First-principles data

chromium disilicide (space group No. 70), +1.12% [010]/[100] shear strain by mBJ => median energy of the optical transitions 2.474 eV
massicot (lead(II) oxide) by AK13 => median energy of the optical transitions 6.053 eV
lead metasilicate (space group No. 59) by HSE06+BSE => median energy of the optical transitions 6.888 eV